Q: What does DFT (r2SCAN) give for HfZnSi (Pnma)?
A: The hafnium electric field gradient (V_zz) is -8.69 ×10²¹ V/m², the Hf-site field-gradient asymmetry parameter is 0.06, the unsigned quadrupole coupling constant (QCC) of Hf is 708 MHz, the position of the highest-frequency peak in the hafnium NQR spectrum is 152 MHz, the zinc electric field gradient (V_zz) is 2.89 ×10²¹ V/m² and the Zn-site field-gradient asymmetry parameter is 0.33.